First-principles data

[r2SCAN+DMFT at 600 K with a fixed double counting, paramagnetic, with an assumed rate for phonons] VFe4Co (No. 156), double counting: fixed, bands: r2scan, kelvin: 600: resistivity at 600 K by DMFT = 73 μΩ cm, paramagnet's Seebeck coefficient at 600 K by DMFT = 14 μV/K